{"formula": "InGa2AlAs4", "sg": "I-4", "xc": "MACE-MPA-0 (machine-learned potential)", "volume of the conventional unit cell (16 atoms) [Å³]": 400.9}
{"formula": "Ba₂Al₂As₃", "sg": "C2/m, #12", "xc": "r2SCAN+rVV10", "volume of the conventional unit cell [Å³]": 773.1, "number of formula units Z": 4}
{"formula": "LiMnAs", "sg": "P4/nmm, #129", "xc": "SevenNet-l3i5 (machine-learned potential)", "volume of the conventional unit cell (Z = 2) [Å³]": 88.29}
{"formula": "FeCoPt₂", "sg": "Pmmm, #47", "xc": "EAM (force field)", "volume of the conventional unit cell (4 atoms) [Å³]": 51.38, "volume per atom [Å³]": 12.85}
{"formula": "CdHgSSe", "sg": "P3m1, #156", "xc": "DFT-PBE", "volume of the conventional unit cell [Å³]": 113.3, "number of formula units Z": 1, "volume per atom [Å³]": 28.33}
{"formula": "InGaN₂", "sg": "P4/mmm, #123", "xc": "r2SCAN+rVV10", "volume of the conventional unit cell [Å³]": 44.66, "number of formula units Z": 1, "volume per atom [Å³]": 11.16}
{"formula": "CuCNSe", "sg": "Cmc21", "xc": "DFT (r2SCAN)", "volume of the conventional unit cell [Å³]": 312.8, "number of formula units Z": 4}
{"formula": "Ta3Hf2C5", "sg": "C2/m", "xc": "DFT-PBE", "volume of the conventional unit cell (20 atoms) [Å³]": 233.7}
{"formula": "HfTa2Si6", "sg": "C222", "xc": "DFT (r2SCAN)", "volume of the conventional unit cell (Z = 2) [Å³]": 267.7}
{"formula": "TiSnSe₄", "sg": "P2/m, #10", "xc": "DFT (LDA)", "volume of the conventional unit cell (6 atoms) [Å³]": 139.5, "volume per atom [Å³]": 23.25}
{"formula": "In₃ScN₄", "sg": "Pm, #6", "xc": "DFT-PBEsol", "volume of the conventional unit cell [Å³]": 121.3, "number of formula units Z": 1}
{"formula": "ordered KIBr₀.₅Cl₀.₅", "sg": "P1, #1", "xc": "HISS", "volume of the conventional unit cell [Å³]": 242.6, "number of atoms in the cell": 6}
{"formula": "HfNi₄Ga", "sg": "Cmmm, #65", "xc": "optB88-vdW", "volume of the conventional unit cell [Å³]": 159.0, "number of atoms in the cell": 12}
{"formula": "Hf₂TiN₄", "sg": "Fd3̄m, #227", "xc": "DFT (r2SCAN)", "volume of the conventional unit cell (56 atoms) [Å³]": 698.9, "volume per atom [Å³]": 12.48}
{"formula": "CaZn₅", "sg": "P6/mmm, #191", "xc": "DFT (LDA)", "volume of the conventional unit cell [Å³]": 92.10, "number of formula units Z": 1, "volume per atom [Å³]": 15.35}
{"formula": "CdZnTe₂", "sg": "R3̄m, #166", "xc": "DFT-PBE", "volume of the conventional unit cell (hexagonal axes) [Å³]": 316.1, "number of formula units Z": 3}